When Fe$_2$WO$_6$ (iron tungsten oxide) [R3m] (transition: Néel) is calculated with HSE06 fit to orders, the Curie-Weiss temperature by the fit to orders in HSE06 is -1071 K.
We ran HSE06 fit to orders on NiFe$_2$O$_4$ (nickel ferrite) [C2/m] (transition: Curie) and found that its Curie-Weiss temperature by the fit to orders in HSE06 is -893 K.